Computed values

| Formula | Space group | Method | Electron effective mass [m_0] |
|---|---|---|---|
| K3 S2 Ta1 Te2 | Fmm2 | r2SCAN+rVV10 | 1.10 |
| Ba3 F16 Mg4 Sr1 | Cm | r2SCAN | 0.56 |